| compound | space group | theory | result |
|---|---|---|---|
| TeI$_{4}$F$_{2}$ | I4/mmm | rev-vdW-DF2 | unit-cell volume (14 atoms) 477.5 Å³; volume per atom 34.11 Å³ |
| MnSnI$_{4}$ | C2/m | r2SCAN+rVV10 | volume of the conventional unit cell (12 atoms) 447.7 Å³; volume per atom 37.31 Å³ |
| Ga$_{5}$P$_{2}$As$_{2}$Sb | Cm | PET-MAD-S 1.6 (machine-learned potential) | cell volume 456.0 Å³; number of formula units Z 2 |
| TlGaF$_{6}$ | R$\bar{3}$ | DFT (r2SCAN) | cell volume V (hexagonal axes) 319.7 Å³; number of atoms in the cell 24; volume per atom 13.32 Å³ |
| Cs2ZrAs2 | Ibam | r2SCAN+rVV10 | cell volume (Z = 4) 791.2 Å³; volume per atom 39.56 Å³ |
| Ti$_{3}$NbC$_{2}$N$_{2}$ | R$\bar{3}$m | PET-MAD-S 1.6 (machine-learned potential) | cell volume (hexagonal axes, 24 atoms) 244.2 Å³; volume per atom 10.17 Å³ |
| HgPb$_{2}$SnTe$_{4}$ | P2/m | DFT (r2SCAN) | unit cell volume (Z = 1) 259.9 Å³ |
| CsCl-type RhZr | - | AM05 | unit cell volume 34.33 Å³; number of formula units Z 1 |
| LiAlCl$_{4}$ | P$\bar{4}$m2 | PET-OMat-S+D3(BJ) (machine-learned potential) | unit-cell volume 117.2 Å³; number of atoms in the cell 6; volume per atom 19.54 Å³ |
| BiV$_{3}$O$_{6}$ | Pna2$_{1}$ | r2SCAN+U+rVV10 | volume of the conventional unit cell (Z = 4) 469.6 Å³ |
| SrAu$_{5}$ | P6/mmm | DFT (LDA) | unit cell volume (Z = 1) 122.9 Å³; volume per atom 20.48 Å³ |
| CaV$_{3}$Sb$_{4}$ | Fmmm | DFT-PBEsol | unit cell volume (Z = 8) 1270 Å³ |
| Ta$_{7}$Cr | I4/mmm | HSE12s | unit cell volume (Z = 2) 277.2 Å³; volume per atom 17.33 Å³ |
| MgCdS$_{2}$ | P3m1 | DFT (r2SCAN) | unit cell volume 86.52 Å³; number of atoms in the cell 4 |
| WTiSi$_{4}$ | P4/nmm | r2SCAN+SOC | unit cell volume (Z = 2) 164.4 Å³ |
| CsCl-type RbI | - | DFT (r2SCAN) | conventional cell volume 87.00 Å³; number of formula units Z 1; volume per atom 43.50 Å³ |
| Ga$_{2}$AsSb | Pmn2$_{1}$ | DFT-PBEsol | cell volume 407.9 Å³; number of formula units Z 4; volume per atom 25.49 Å³ |
| MgIn$_{2}$GeN$_{4}$ | Pm | DFT-PBEsol | volume of the conventional unit cell (Z = 1) 109.4 Å³; volume per atom 13.68 Å³ |
| TaMo$_{3}$N$_{4}$ | P$\bar{3}$m1 | PET-OMat-S (machine-learned potential) | cell volume 82.34 Å³; number of formula units Z 1 |
| La10Ag8ZnCu | I4/mmm | DFT-PBEsol | cell volume V 1037 Å³; number of atoms in the cell 40 |
| brucite-type H$_{2}$NiO$_{2}$ | - | r2SCAN+rVV10 | cell volume V 37.16 Å³; number of atoms in the cell 5; volume per atom 7.432 Å³ |
| K$_{2}$AgI$_{3}$ | P$\bar{3}$m1 | DFT-PBEsol | unit cell volume 218.3 Å³; number of atoms in the cell 6 |
| InGa$_{12}$Al$_{3}$N$_{16}$ | I$\bar{4}$3m | DFT (r2SCAN) | unit-cell volume 730.9 Å³; number of formula units Z 2; volume per atom 11.42 Å³ |
| CsBi$_{3}$Se$_{5}$ | Pnma | HSE06+D3 | conventional cell volume (36 atoms) 1107 Å³ |